First-principles data

Tin substituting for zinc complexed with tin substituting for zinc in wurtzite zinc(II) oxide was studied in r²SCAN (remark: Sn_Zn–Sn_Zn(+4) may not be converged), where its ε(+4/+2) − Ev equals 0.56 eV. Within DD-RSH-CAM, K on In's site in ZnInGaO4 (R3m) (remark: further charges may be stable) is found to have an ε(−1/−2) − Ev of 2.40 eV and an Ec − ε(−1/−2) of 2.07 eV. Within HSE, a phosphorus monovacancy in Cu₃P₄S₃Br₃ (Pnma, no. 62) (4c site (0.35, 0.25, 0.56)) (remark: further charges may be stable) is found to have an ε(0/−1) − Ev of 0.72 eV and an Ec − ε(0/−1) of 1.98 eV. Within r2SCAN+rVV10 with HSE06 band edges, fluorine substituting for iodine in SiS2-type beryllium iodide is found to have an ε(0/−2) − Ev of 4.37 eV and an Ec − ε(0/−2) of 0.41 eV. Within HSE, interstitial zinc in 4H-zinc sulphide (P6₃mc, no. 186) (remark: further charges may be stable) is found to have an ε(+2/+1) − Ev of 2.32 eV, an Ec − ε(+2/+1) of 1.08 eV, an ε(+1/0) − Ev of 2.50 eV and an Ec − ε(+1/0) of 0.91 eV. Within HSE, interstitial calcium in Ca₉CdO₁₀ (C2/m, no. 12) (remark: further charges may be stable) is found to have an ε(+2/0) − Ev of 4.24 eV and an Ec − ε(+2/0) of 0.85 eV. Aluminum substituting for zirconium in Ag₂Zr(SeO₃)₂F₂ (Cmce, no. 64) was studied in r2SCAN with HSE06 band edges (remark: further charges may be stable), where its ε(0/−1) − Ev equals 1.17 eV and its Ec − ε(0/−1) equals 2.58 eV. Se on Sb's site in half-Heusler ScPdSb (F-43m) was studied in r2SCAN with HSE06 band edges (remark: further charges may be stable), where its ε(+1/0) − Ev equals 0.44 eV and its Ec − ε(+1/0) equals 0.03 eV. A sulfur monovacancy in ordered Mg₀.₅Hg₀.₂₅Zn₀.₂₅S (I4̄2m, no. 121) was studied in DD-RSH-CAM (remark: further charges may be stable), where its ε(+2/0) − Ev equals 1.94 eV and its Ec − ε(+2/0) equals 1.58 eV. Within HSE, a strontium monovacancy in SrSi₇P₁₀ (P1, no. 1) is found to have an ε(+2/−1) − Ev of 0.62 eV, an Ec − ε(+2/−1) of 0.74 eV, an ε(−1/−2) − Ev of 0.69 eV and an Ec − ε(−1/−2) of 0.67 eV. Interstitial silver in AgBi₃O₂(PO₄)₂ (P1, no. 1) was studied in DD-RSH-CAM, where its ε(+1/0) − Ev equals 3.41 eV, its Ec − ε(+1/0) equals 1.65 eV, its ε(0/−1) − Ev equals 3.47 eV and its Ec − ε(0/−1) equals 1.59 eV. A vacancy of Si next to interstitial H in Si2N2O (Cmc21) was studied in PBE0 (remark: the host may rearrange around v_Si–H_i(+1); the host may rearrange around v_Si–H_i(-1)), where its ε(+1/−1) − Ev equals 2.37 eV. Within PBE0, yttrium substituting for zirconium complexed with yttrium substituting for zirconium in monoclinic zirconium dioxide is found to have an ε(0/−2) − Ev of 1.52 eV. Within r2SCAN with HSE06 band edges, carbon substituting for oxygen in monoclinic yttria (C2/m, no. 12) (2a position with (x, y, z) = (0, 0, 0)) is found to have an ε(+4/+3) − Ev of 2.25 eV, an Ec − ε(+4/+3) of 3.36 eV, an ε(0/−1) − Ev of 2.92 eV, an Ec − ε(0/−1) of 2.68 eV, an ε(−1/−2) − Ev of 3.64 eV and an Ec − ε(−1/−2) of 1.97 eV. Interstitial phosphorus in chalcopyrite MgSnP₂ was studied in r2SCAN with HSE06 band edges (remark: further charges may be stable), where its ε(+3/+1) − Ev equals 0.17 eV, its Ec − ε(+3/+1) equals 1.92 eV, its ε(+1/0) − Ev equals 0.74 eV, its Ec − ε(+1/0) equals 1.35 eV, its ε(0/−1) − Ev equals 1.34 eV and its Ec − ε(0/−1) equals 0.75 eV. Within r2SCAN with HSE06 band edges, thulium substituting for calcium in orthorhombic calcium metagermanate perovskite (remark: 4f levels left out) is found to have an ε(+1/0) − Ev of 3.86 eV and an Ec − ε(+1/0) of 0.02 eV. Interstitial oxygen in hexagonal perovskite Ba₅Ta₄O₁₅ was studied in r2SCAN with HSE06 band edges, where its ε(+1/0) − Ev equals 1.15 eV, its Ec − ε(+1/0) equals 3.38 eV, its ε(0/−2) − Ev equals 3.39 eV and its Ec − ε(0/−2) equals 1.13 eV. An oxygen-on-nitrogen antisite in Ba₂CaC₆O₆N₆ (R3̄, no. 148) was studied in DD-RSH-CAM, where its ε(+1/−1) − Ev equals 5.55 eV and its Ec − ε(+1/−1) equals 2.26 eV. A tellurium monovacancy in GaGeTe (gallium germanium telluride) (R3̄m, no. 166) was studied in DD-RSH-CAM, where its ε(0/−1) − Ev equals 0.65 eV, its Ec − ε(0/−1) equals 0.34 eV, its ε(−1/−2) − Ev equals 0.68 eV and its Ec − ε(−1/−2) equals 0.31 eV. Hydrogen in an interstitial position in KHfS₂F (P2₁/m, no. 11) was studied in HSE, where its ε(+1/−1) − Ev equals 2.48 eV and its Ec − ε(+1/−1) equals 0.27 eV. O vacancy in amorphous Hf2Si2O5N2 (mean over sites) was studied in HSE (remark: this method failed its lab check in oxides; a learned potential made the glass), where its ε(−1/−2) − Ev equals 3.86 eV, its Ec − ε(−1/−2) equals 0.53 eV, its ε(+2/0) − Ev equals 2.56 eV, its Ec − ε(+2/0) equals 1.83 eV, its ε(0/−2) − Ev equals 3.83 eV and its Ec − ε(0/−2) equals 0.56 eV. A strontium-on-scandium antisite in SrSc₂O₄ (strontium scandate) (Pnma, no. 62) (4c site (0.07, 0.25, 0.39)) was studied in HSE (remark: further charges may be stable), where its ε(0/−1) − Ev equals 0.69 eV and its Ec − ε(0/−1) equals 4.46 eV. Within HSE, F on O's site in MgCd7O8 (P3m1) (site 1b at 1/3 2/3 0.89) is found to have an ε(+1/0) − Ev of 1.44 eV and an Ec − ε(+1/0) of 0.02 eV. Within HSE, hydrogen in an interstitial position in CuAlSeS (I2₁2₁2₁, no. 24) is found to have an ε(+1/−1) − Ev of 1.07 eV and an Ec − ε(+1/−1) of 1.55 eV.